Simulation summary

* monoclinic MnCaTlBr5 (C2/c, #15): r2SCAN+U+rVV10 principal EFG component V_zz at the Mn site -1.75 ×10²¹ V/m², η of the EFG at Mn 0.58, size of the Mn NMR quadrupolar coupling C_Q 14.0 MHz, Mn NQR frequency ν_NQR (highest line) 3.97 MHz